| Formula | Symmetry | Case | Method | Remark | Result |
|---|---|---|---|---|---|
| Sc4NiAu2Ga | R-3m | - | MACE-MPA-0 (machine-learned potential) | - | elastic stiffness coefficient c44 31.06 GPa; Poisson's ratio (Voigt–Reuss–Hill average) 0.321; longitudinal sound velocity vl (polycrystalline) 4.115 km/s; polycrystalline shear wave velocity 2.114 km/s; θD from the mean sound velocity 265.4 K |
| hafnium titanium tin oxide (HfTiSnO6) | P4_2nm | - | DFT (r2SCAN) | - | first-order pressure coefficient of the electronic gap 14.6 meV/GPa; calculated volume deformation potential of the band gap aV -3.20 eV; calculated hydrostatic deformation potential of the lowest direct gap (dE/d ln V) -3.20 eV; B 219 GPa |
| ZrSnSSe3 | Cm | +1.6% biaxial strain in the (100) plane, other dimensions held | HISS | doubtful | calculated VBM–CBM gap 0.66 eV |
| amorphous O-Hf (33.3 at.% Hf, balance O) | - | - | r2SCAN+rVV10 | a learned potential made the glass | mass density 9.64 g/cc |
| Ti5Te4 | I4/m | - | DFT (r2SCAN) | - | average Ti Bader charge 0.98 e; average Te Bader charge -1.22 e |
| ThGeO4 | I4_1/amd | calculated at 600 K | DFT (r2SCAN) | - | ω at 50% κph accumulation 58 cm-1; ω at 90% κph accumulation 179 cm-1 |
| RhAsP | P2_1/c | - | DFT (r2SCAN) | - | elastic constant C46 -26.3 GPa |
| Zn2GeO4 | R-3 | at 600 K | DFT (r2SCAN) | - | lattice thermal conductivity κL 2.5 W m⁻¹ K⁻¹; isotopically pure κph 2.5 W m⁻¹ K⁻¹; κL at 100 nm grain size 2.1 W m⁻¹ K⁻¹; phonon thermal diffusivity 0.87 mm²/s; CV per unit volume 2.86 MJ/(m³ K); mode-heat-capacity-weighted average anharmonic linewidth as a percentage of frequency 4.2 |